We ran MACE-MPA-0 (machine-learned potential) on Cs2KZrOH5 (space group I4mm) and found that its unit-cell volume (20 atoms) is 423.0 Å³.